First-principles data

monoclinic Sn2GeSi (space group #8)
functional: rSCAN
remark: doubtful: it includes the strain energy of another functional's geometry
formation energy: 0.34 eV per atom

rhombohedral strontium iridium fluoride (SrIrF6) (space group #148)
functional: r2SCAN
remark: doubtful: it relaxed to a cell whose proportions differ from the given one's by over 8%
formation energy: -2.65 eV per atom

Cu4Au3Zn2 (space group P-1)
functional: r2SCAN
formation energy: -0.11 eV per atom

trigonal RbNaAsH (space group #156)
functional: r2SCAN+rVV10
formation energy: -0.45 eV per atom

triclinic PNTe (space group #2)
functional: r2SCAN+rVV10
formation energy: -0.15 eV per atom

monoclinic C15H18O5S2 (space group #9)
functional: r2SCAN+rVV10
formation energy: -0.23 eV per atom

orthorhombic Ag3AsS4 (space group #31)
functional: PBEsol
formation energy: -0.09 eV per atom

tetragonal zirconium titanium indium boride (ZrTi2InB) (space group #123)
functional: r2SCAN
formation energy: -0.47 eV per atom

hexagonal cesium sodium arsenide (Cs5NaAs2) (space group #194)
functional: r2SCAN+rVV10
formation energy: -0.45 eV per atom

cubic Ti-Ta-Re compound TiTaRe4 (space group #216)
functional: SevenNet-0 (machine-learned potential)
formation energy: -0.24 eV per atom

rhombohedral thallium bismuth telluride (TlBiTe2) (space group #166)
functional: PBEsol
formation energy: -0.28 eV per atom

monoclinic C9H16BNS (space group #9)
functional: r2SCAN+rVV10
formation energy: -0.12 eV per atom

cubic strontium scandium gold oxide (Sr2ScAuO6) (space group #225)
functional: r2SCAN
formation energy: -2.33 eV per atom

tetragonal Ta-Ni-Al compound TaNi2Al3 (space group #123)
functional: HSE06
remark: doubtful: it includes the strain energy of another functional's geometry
formation energy: -0.60 eV per atom

monoclinic lanthanum manganese silicide (LaMn3Si2) (space group #12)
functional: r2SCAN
formation energy: -0.49 eV per atom

rhombohedral calcium iridium silicide (Ca2IrSi) (space group #160)
functional: r2SCAN+rVV10
formation energy: -0.64 eV per atom

BaPd2Au (space group R-3m)
functional: r2SCAN
formation energy: -0.63 eV per atom

tetragonal Pt-Al compound Pt8Al (space group #139)
functional: r2SCAN
formation energy: -0.34 eV per atom

monoclinic CdSnGeZnS4 (space group #6)
functional: PBEsol
formation energy: -0.50 eV per atom

orthorhombic indium titanium tungsten nitride (InTiWN2) (space group #63), spin-paired calculation
functional: r2SCAN
formation energy: -0.78 eV per atom

rhombohedral calcium nickel scandium oxide (CaNiSc4O8) (space group #160)
functional: r2SCAN+U
formation energy: -3.39 eV per atom

monoclinic strontium calcium plutonium selenide (SrCa2PuSe4) (space group #10)
functional: r2SCAN+rVV10
formation energy: -2.20 eV per atom

Y12Cu5Al (space group Immm)
functional: r2SCAN
formation energy: -0.18 eV per atom

tetragonal scandium cobalt antimonide (ScCo4Sb2) (space group #136)
functional: r2SCAN
formation energy: -0.14 eV per atom